Calculated properties

Task: estimate the rev-vdW-DF2 result for the strontium chloride SrCl₂ (P3̄m1).
Answer: conventional cell volume 94.86 Å³ and number of atoms in the cell 3

Q: What does r2SCAN+U give for the zinc manganese iron oxide Zn₃MnFe₈O₁₆ (P4̄m2)?
A: The cell volume is 303.8 Å³ and the number of formula units Z is 1.

Task: estimate the GGA-PBEsol result for intermetallic V₂Al₃ (P4/m).
Answer: conventional cell volume 141.3 Å³, number of formula units Z 2 and volume per atom 14.13 Å³

Q: What does DFT-LDA give for AsBrMg₂ (R3m)?
A: The unit cell volume (hexagonal axes, Z = 3) is 326.3 Å³ and the volume per atom is 27.19 Å³.

Task: estimate the r²SCAN result for intermetallic NbOs₃ (Pm3̄m).
Answer: conventional cell volume 59.61 Å³ and number of formula units Z 1

Task: estimate the r²SCAN result for BaPt4Se6 (C2/m).
Answer: cell volume (Z = 2) 545.2 Å³ and volume per atom 24.78 Å³

Q: What does rev-vdW-DF2 give for Mo₂SSe₂Te₃W (Cm)?
A: The cell volume V is 428.0 Å³ and the number of formula units Z is 2.

Task: estimate the HSE06+D3(BJ) result for 3R-MoSSe (R3m).
Answer: cell volume V (hexagonal axes) 158.4 Å³, number of atoms in the cell 9 and volume per atom 17.60 Å³